Al4TiO8 (aluminum titanium oxide) (space group C2/m), Al-on-Ti antisite defect (Al_Ti), in the growth that favours it most; r2SCAN with HSE06 band edges (remark: further charges may be stable); formation energy at the VBM for charge state +1: 1.28 eV; formation energy at the VBM for charge state -1: 2.67 eV
Sr2NiSbN (space group P4/mmm); HSE06 hybrid DFT; theoretical band gap including spin-orbit coupling: 0.00 eV
NaCuPd2F8 (space group P-1); r2SCAN meta-GGA; m_e*: 15.00 m_0
Zn2SnSb2 (zinc tin antimonide) (space group I4cm); r2SCAN+rVV10; Zn 3d orbital occupancy per atom: 10; occupied Zn 3d band center relative to the Fermi level: -7.33 eV; Sn 5s orbital occupancy per atom: 1.8; occupied Sn 5s band center relative to the Fermi level: -6.41 eV; Sn 5p orbital occupancy per atom: 2.2; occupied Sn 5p band center relative to the Fermi level: -3.07 eV
Mg2Ir3Si (magnesium iridium silicide) (space group R-3m); r2SCAN meta-GGA; average Bader charge of Mg: 1.65 e; average Bader charge of Ir: -1.46 e; average Bader charge of Si: 1.07 e
Li3Mg2ZnAs3 (space group Imm2); r2SCAN meta-GGA; theoretical smallest direct gap: 1.82 eV
Sb2Te3(0001) [R-3m]/BN(110) [F-43m] junction; r2SCAN+rVV10; work of separation W_sep: 0.357 J m⁻²; shortest film–substrate distance: 3.36 Å; interface dipole Δ: -0.162 eV
CdInAsS (space group R3m); HSE06 hybrid DFT; theoretical minimum direct energy gap: 0.882 eV
CsPO3 (space group P2_1/c); r2SCAN + spin-orbit coupling; valence-band spin-splitting energy: 0.00 meV; coefficient α of the SOC-induced valence-band spin splitting: 0.00 eV Å; conduction-band spin splitting Δ_c: 0.00 meV; conduction-band spin-splitting constant α: 0.00 eV Å
BeZnSe2 (space group Pmn21), (010) surface, 7.6 Å film; DFT-LDA; conduction band minimum below the vacuum level: 3.45 eV
ordered Hg0.5Cd0.5S (space group Pna2_1), Co-for-Cd substitution (Co_Cd); r2SCAN+rVV10 with HSE06 band edges; ε(+/0) − E_v: 0.13 eV; E_c − ε(+/0): 1.20 eV
LaPtCuIn2 intermetallic (space group P4/nmm); r2SCAN meta-GGA; mean La Bader volume: 23.5 Å³; mean Pt Bader volume: 27.8 Å³; mean Cu Bader volume: 18.2 Å³; mean In Bader volume: 20.9 Å³